crystal, symmetry, case, functional, result
trigonal Cd6S4SeTe, P3m1, -, DFT (r2SCAN), directionally averaged hole effective mass (harmonic mean) 0.315 m_e
Ag(NH3)Br, P21/m, -, r2SCAN+rVV10, calculated energy band gap 2.7 eV
HgCdO2, R-3m, -, r2SCAN with HSE06 band edges, p-type doping limit above the VBM 0.07 eV; EC − EF at the n-type dopability limit -1.08 eV
rhombohedral SnPbGe2Te4, R3m, -, r2SCAN+rVV10, calculated energy band gap 0.7 eV
Mg3Sb2, P-3m1, "(10-11) surface, ending in Mg over Sb", r2SCAN+rVV10, Δz of surface Mg (positive away from the slab center) -0.23 angstrom
triclinic C12H21N2NaS, P-1, -, hybrid DFT (HSE06), calculated direct band gap 4.06 eV; calculated band gap including spin-orbit coupling 4.01 eV
tetragonal Ga4Cu3Ca, P4/mmm, -, DFT (r2SCAN), atomic volume 17 A^3/atom
orthorhombic ScB2C2, Pbam, -, DFT (r2SCAN), per-axis rms displacement of Sc atoms from equilibrium at 0 K 0.041 angstrom; per-axis rms displacement of B atoms from equilibrium at 0 K 0.051 angstrom; per-axis rms displacement of C atoms from equilibrium at 0 K 0.050 angstrom